Within r2SCAN+U, ZnGaCrO₄ [Imma, No. 74] is found to have an energy above hull of 4 meV/atom and a density of 5.76 g/cm³.
Within r2SCAN+rVV10, PtIrTe₆ [R-3, No. 148] is found to have a nearest neighbours (Ir–Te) of 2.65 Å and a nearest neighbours (Pt–Te) of 2.70 Å.
BiMg₂CrO₆ [Cmcm, No. 63] was studied in r2SCAN+U (remark: has imaginary modes), where its most imaginary phonon frequency equals -46 cm-1.
Within r2SCAN+rVV10, La₈PtAs₃Te₄ [R-3m, No. 166] is found to have a field gradient Vzz (As) of -1.47 ×10²¹ V/m², a field gradient's asymmetry (As) of 0.78, a quadrupole coupling size (As) of 11.0 MHz and a highest NQR line (As) of 6.05 MHz.
Within DFT-HSE06, Rb₂U₃O₈(TeO₃)₂ [P-1, No. 2] is found to have a computed band gap of 3.89 eV.
Within r2SCAN+rVV10, C₂₄H₂₂O₁₂P₄Rb₂ [P-1, No. 2] is found to have an electron mass (at 7° from a) of 4.1 m_e, an electron mass (at 10° from the normal to the ac plane) of 21 m_e and an electron mass (at 6° from the normal to the ab plane) of 42 m_e.
Within DFT-r2SCAN, Sr₂TiRuO₆ [Fm-3m, No. 225] is found to have a shear modulus of 105 GPa, a Young's modulus of 266 GPa, a Poisson ratio of 0.27, a density of 5.81 g/cm³, a hydrostatic bulk modulus of 193 GPa and a universal anisotropy index of 0.08.
Ni₂CuIn₃ [P-3m1, No. 164] was studied in DFT-HSE06, where its computed band gap equals 0.00 eV.
Within r2SCAN+rVV10, silicon ditelluride [P2₁/c, No. 14] is found to have a mean electron mass of 0.69 electron masses.
Within DFT-r2SCAN, TlAgV2O6 [C2/c] is found to have a mean longitudinal polar phonon of 34 meV.
Within r2SCAN and r2SCAN+rVV10, WMoSe4 [P-6m2] is found to have a largest Pockels coefficient of 0.19 pm/V, a largest n3r of 11.0 pm/V and a largest n3r over the permittivity along the field of 0.72 pm/V.
Within r2SCAN+rVV10, Li₂Mo₃Te₄ [R3, No. 146] is found to have a net moment of 0.00 μB per atom.
Ag₂Zn₃Ga₂ [C2/m, No. 12] was studied in DFT-r2SCAN, where its field gradient Vzz (Ag) equals -4.23 ×10²¹ V/m², its field gradient's asymmetry (Ag) equals 0.23, its field gradient Vzz (Ga) equals -3.85 ×10²¹ V/m², its field gradient's asymmetry (Ga) equals 0.75, its quadrupole coupling size (Ga) equals 15.9 MHz and its highest NQR line (Ga) equals 8.68 MHz.
Within DFT-r2SCAN, TaNb5C6 [R32] (-1% biaxial strain in the (0001) plane) is found to have a volume of 12.9 Å³ per atom.
Within r2SCAN + spin-orbit coupling, In₃AlSb₄ [P-43m, No. 215] is found to have a r2SCAN gap with the coupling of 0.39 eV.
Li₂MnV(PO₄)₂(OH)₂ [P-1, No. 2] was studied in r2SCAN+U, where its quadrupole coupling size (Mn) equals 34.6 MHz, its highest NQR line (Mn) equals 9.35 MHz, its field gradient Vzz (V) equals -8.89 ×10²¹ V/m², its field gradient's asymmetry (V) equals 0.56, its quadrupole coupling size (V) equals 11.2 MHz and its highest NQR line (V) equals 2.32 MHz.
magnesium dititanate [P2₁, No. 4] was studied in DFT-r2SCAN, where its electrons per atom (filled shells, Ti 3d) equals 1.9, its band centre from the valence band top (filled shells, Ti 3d) equals -2.95 eV, its electrons per atom (filled shells, O 2p) equals 5.0 and its band centre from the valence band top (filled shells, O 2p) equals -2.11 eV.
Within DFT-r2SCAN, FeNi₂Pt [I-4m2, No. 119] is found to have an interband ε2 (3 eV) of 15 and an interband ε2 (5 eV) of 5.6.
Within HSE06 + spin-orbit coupling, antiperovskite Sc₃AlC [Pm-3m, No. 221] is found to have a undoped conductivity over relaxation time (300 K) of 22 ×10¹⁸ per Ω m s, a undoped conductivity over relaxation time (600 K) of 24 ×10¹⁸ per Ω m s and a undoped conductivity over relaxation time (900 K) of 27 ×10¹⁸ per Ω m s.
Within DFT-r2SCAN, Ni₂Pd₆Ag [I4/mmm, No. 139] is found to have a bulk modulus of 175 GPa.
Within DFT-HSE06, BaBiBSe₄ [P2₁/m, No. 11] is found to have a computed band gap of 1.81 eV.
Within r2SCAN+U, by a search for non-collinear orders, Fe₂WO₆ [R3m, No. 160] is found to have a net moment with spins free to turn of 0.00 μB per formula unit.
Within DFT-HSE06, K₄RuH₆ [R-3c, No. 167] is found to have a computed band gap of 2.27 eV.
the Cr₂GeN(113) surface [Cmcm, No. 63] was studied in DFT-r2SCAN, where its work function equals 4.52 eV.
Within r2SCAN+rVV10, Cs₂AuCl₅ [I4mm, No. 107] is found to have an electron density of states mass of 5.6 m_e, an effective density of conduction states at 300 K of 3.3e+20 per cm³, a distance to the next conduction band of 3.66 eV, a hole mass of 2.3 m_e, a hole density of states mass of 2.9 m_e and an effective density of valence states at 300 K of 1.2e+20 per cm³.
Within DFT-r2SCAN, Mn3Co2 [R-3m] is found to have a volume of 12.3 Å³ per atom.
hexagonal Mn₃Ga (j: 0.55, double counting: fixed, bands: r2scan, kelvin: 600) was studied in r2SCAN+DMFT at 600 K with J = 0.55 eV and a fixed double counting, paramagnetic, with an assumed rate for phonons, where its paramagnet's resistivity at 600 K by DMFT equals 117 μΩ cm and its paramagnet's Seebeck coefficient at 600 K by DMFT equals -0.1 μV/K.
Ag₈As [I4/mmm, No. 139] was studied in DFT-r2SCAN, where its volume equals 17.5 Å³ per atom.
Within HSE12s, Y₃PdAg₂ [P-3m1, No. 164] (remark: without LO-TO splitting) is found to have a top optical phonon of 153 cm⁻¹.
Ag₂GeTeS₂ [Imm2, No. 44] was studied in HSE06 + spin-orbit coupling, where its undoped Seebeck coefficient (600 K) equals -345 μV/K and its undoped Seebeck coefficient (900 K) equals -287 μV/K.
Within DFT-r2SCAN, Sc₂TiN₃ [I4/mmm, No. 139] is found to have a volume of 10.7 Å³ per atom.
CuFe2GeC2O4F12 [C2/m] was studied in r2SCAN+rVV10, where its gain of the lowest order found, collinear or not, over the try's own equals 9.3 meV per magnetic atom, its gain of a non-collinear order with the crystal held equals 9.7 meV per magnetic atom, its gain of a non-collinear order over the lowest collinear one equals 9.3 meV per magnetic atom, its gain of a non-coplanar order over the lowest flat or collinear one equals 0.0 meV per magnetic atom and its lead of the lowest order, collinear or not, over parallel spins equals 83 meV per magnetic atom.